With HSE06, we obtain for Sr2HgBiP [P21/m] a computed band gap of 0.20 eV.
Calculations on SrPd3Hf4O12 [Im-3] with HSE06 yield a computed band gap of 2.98 eV.
Calculations on the (110) surface plane of Ag4Cu [P4/mmm] (4.0 Å film) with HSE06 yield a computed band gap of 0.00 eV.
Calculations on Ti4CrN4 [I4/m] with HSE06 yield a computed band gap of 0.00 eV.
Calculations on MnFe2Pd5 [Pbam] with r²SCAN yield a computed band gap of 0.00 eV.
Calculations on CaMg2P2 [P-3m1] (-2.4% uniaxial strain along [0001]) with HSE06 yield a computed band gap of 1.95 eV.
Calculations on HfNbTaTiC4 [P-1] (-0.8% biaxial strain in the (100) plane) with HSE12 yield a computed band gap of 0.00 eV.
With HSE06, we obtain for GeN2Br2 [C2/m] a computed band gap of 3.16 eV.
In experiments on Bi2W2O9 (aurivillius-like), the band gap is 3.0 eV. With HSE06, we obtain for Aurivillius-phase Bi2W2O9 [Pbcn] a computed band gap of 3.59 eV.
Calculations on C5H3ClN2O2 [P1] (at 2 GPa) with HSE06+D3(BJ) yield a computed band gap of 3.58 eV.
With HSE03+SOC, we obtain for Sc2CuAl3 [R-3m] a computed band gap of 0.00 eV.
With GW (G0W0@r²SCAN), we obtain for Sr2ScNbO6 [C2/m] a computed band gap of 5.04 eV.
With HSE06, we obtain for CoSc6Se5 [C2/m] a computed band gap of 0.26 eV.
Calculations on MgScGaS4 [Pnma] (no spin) with r²SCAN yield a computed band gap of 2.18 eV.
Experimentally, CuN3 (I41/a) at ambient pressure has a band gap of 4.17 eV. Calculations on CuN3 [I41/amd] (at 8 GPa) with HSE06 yield a computed band gap of 1.93 eV.
Calculations on ordered Cd0.375Hg0.25Zn0.375S [P3m1] (-1% uniaxial strain along [0001]) with r²SCAN yield a computed band gap of 1.02 eV.